Calculated properties

DFT (r2SCAN) run on Mo₂Sr₃N₆ [Imm2, #44] finished: zz component of the Mo electric-field-gradient tensor in its principal axis system = -13.4 ×10²¹ V/m², asymmetry parameter η of the Mo EFG tensor = 0.96, unsigned quadrupole coupling constant (QCC) of Mo = 7.11 MHz, highest nuclear quadrupole resonance frequency of molybdenum = 1.89 MHz
DFT (r2SCAN) run on Ti₂F [R3̄m, #166] (remark: the magnetic order is undecided) finished: magnetic moment = 0.00 μ_B/atom
r²SCAN+U run on RuCo₃Tl₂F₁₂ [C2/m, #12] finished: paramagnetic Curie temperature θ_p = -25 K
DFT (r2SCAN) run on Ca4SiBi [C2/c] finished: mean net atomic charge of Ca from Bader analysis = 1.15 e, mean net atomic charge of Si from Bader analysis = -2.32 e, mean net atomic charge of Bi from Bader analysis = -2.30 e
DFT (r2SCAN) run on Ni2Ta9S6 [P-62m], (10-10) surface, ending in TaS2 over Ta and, on the other side, ending in Ta over TaS finished: mean E_surf = 1.27 J/m², mean direction-averaged surface stress (tensile positive) = -0.6 N/m
hybrid DFT (HSE06) run on Al₃SiCN₃ [Pm, #6] finished: calculated minimum vertical gap between the valence and conduction bands = 5.03 eV, volumetric mass density = 3.26 g/cm3, ΔE vs. competing phases = 47 meV atom⁻¹
DFT (r2SCAN) run on Rh₂Ni₅Mn [Pbam, #55] finished: net magnetization = 1.10 T, spin polarization ratio at the Fermi level = -51 %
hybrid DFT (HSE06) run on K3NaCr2O8 [P-3m1] finished: calculated minimum vertical gap between the valence and conduction bands = 4.51 eV, calculated band gap including spin-orbit coupling = 4.49 eV
DFT (r2SCAN) run on Cu on top of amorphous ZrO₂ (remark: a learned potential made the glass; this method failed a lab check: effective work function on HfO₂) finished: effective work function (EWF) = 4.070 eV
r²SCAN with HSE06 band edges run on α-PbO2-type GeO2 [Pbcn], Al on Ge's site (remark: further charges may be stable) finished: charge-state transition level (0/-) referenced to the VBM = 1.25 eV, charge-state transition level (0/-) under the CBM = 2.73 eV
DFT (r2SCAN) run on PtGa2Al [Cmcm] finished: platinum 5d occupation number per atom = 8.9, Pt 5d-band center vs. E_F (occupied states) = -4.55 eV, gallium 4s occupation number per atom = 1.1, Ga 4s-band center vs. E_F (occupied states) = -6.86 eV, gallium 4p occupation number per atom = 2.2, Ga 4p-band center vs. E_F (occupied states) = -4.25 eV
r²SCAN shifted to the HSE06 gap run on K2TlNbO4 [Fmm2] finished: long-wavelength refractive index = 1.84, electronic part of the relative permittivity (ε_el) = 3.37, refractive index at 589 nm = 1.89, long-wavelength birefringence = 0.081, optical anisotropy Δn (589 nm) = 0.097, ν_d = 22
r²SCAN+rVV10 run on InSnSb [P63mc] finished: elastic stiffness constant C11 = 63.7 GPa, elastic stiffness constant C12 = 27.3 GPa, elastic stiffness constant C13 = 28.2 GPa, elastic stiffness constant C33 = 63.8 GPa, elastic stiffness constant C44 = 32.3 GPa
DFT (r2SCAN) run on Tb4Rh7Sb6 [Im-3m] finished: bulk modulus = 132 GPa
r²SCAN+rVV10 run on h-BN [P63/mmc], at 600 K finished: median group velocity of heat-carrying phonons along the direction of lowest thermal conductivity = 2.3 km/s, median lifetime of phonons carrying heat along the worst-conducting direction = 2.0 ps
r²SCAN+rVV10 run on tarapacaite (CrK₂O₄) finished: lattice constant a = 7.587 angstrom, b-axis lattice constant = 5.771 angstrom, c = 10.234 angstrom [experiment: a = 5.92 Å (oP28, on the paper's own axes)]